Within r2SCAN, PtCu2Al in Fm-3m is found to have a conventional cell volume (16 atoms) of 209.5 Å³.
Within LAK, Pd2Cd3 in P-3m1 is found to have a unit cell volume (Z = 1) of 108.8 Å³.
Na2CeNp2S6 in C2/m was studied in r2SCAN+rVV10, where its unit cell volume equals 558.8 Å³ and its number of formula units Z equals 2.
Within r2SCAN, Sc2O3 in P42/mcm is found to have a cell volume of 131.9 Å³ and a number of atoms in the cell of 10.
ScRuPtSn in I-4m2 was studied in OFR2, where its cell volume (Z = 2) equals 132.6 Å³.
Within r2SCAN, TiZrTa2N4 in Pmm2 is found to have a volume of the unit cell of 85.55 Å³ and a number of formula units Z of 1.
CaSnSeS in I-4m2 was studied in vdW-DF2, where its unit cell volume equals 444.2 Å³, its number of atoms in the cell equals 16 and its volume per atom equals 27.76 Å³.
Ca3Fe2O5Br2 in Imm2 was studied in r2SCAN+rVV10, where its cell volume (Z = 2) equals 372.2 Å³.
ScGaBr6 in Fm-3m was studied in LAK, where its cell volume V (32 atoms) equals 1130 Å³.
Rb3OsSe4 in I4/mmm was studied in PBEsol, where its unit cell volume (16 atoms) equals 487.0 Å³.
Mn3Si in Fm-3m was studied in r2SCAN+rVV10, where its cell volume equals 192.9 Å³ and its number of formula units Z equals 4.
Ta3W3Mo in R3m was studied in EAM (force field), where its volume of the unit cell (hexagonal axes) equals 348.8 Å³, its number of formula units Z equals 3 and its volume per atom equals 16.61 Å³.
Within r2SCAN+D3, CrP4 in C2/c is found to have a volume of the conventional unit cell of 303.2 Å³ and a number of atoms in the cell of 20.
Within r2SCAN, Pd3Sn4 in C2/m is found to have a volume of the conventional unit cell of 288.3 Å³ and a number of atoms in the cell of 14.
Within HSE06, Pb4CdTe3S2 in Imm2 is found to have a volume of the unit cell of 604.0 Å³ and a number of atoms in the cell of 20.
Within PET-OMAD-S (machine-learned potential), Sc2Zr3TiNb2C8 in C2/m is found to have a unit cell volume (32 atoms) of 375.2 Å³.
Within MS-PBEl, Ba3BPO3 in P63/mmc is found to have a volume of the conventional unit cell of 365.9 Å³ and a number of formula units Z of 2.
ZrI3 in R32 was studied in r2SCAN+D4, where its unit cell volume (hexagonal axes, 24 atoms) equals 907.0 Å³ and its volume per atom equals 37.79 Å³.
Within r2SCAN+rVV10, Nd3AlBr3 in Pm-3m is found to have a cell volume of 215.3 Å³, a number of atoms in the cell of 7 and a volume per atom of 30.76 Å³.
Within r2SCAN+rVV10, CaZnSn in P63/mmc is found to have a volume of the conventional unit cell (Z = 2) of 147.7 Å³.
Within PET-MAD-S 1.6 (machine-learned potential), Cd4S3Te in Cmmm is found to have a unit cell volume of 353.9 Å³ and a number of formula units Z of 2.
Within HSE06, InGa3P4 in Pm is found to have a conventional cell volume of 173.3 Å³, a number of formula units Z of 1 and a volume per atom of 21.66 Å³.
Within PET-OMAD-S (machine-learned potential), Ag2AlBSe4 in I-4 is found to have a volume of the unit cell of 340.9 Å³, a number of formula units Z of 2 and a volume per atom of 21.30 Å³.
Within r2SCAN, Li4AuBr5 in R3m is found to have a unit cell volume (hexagonal axes, Z = 3) of 776.4 Å³.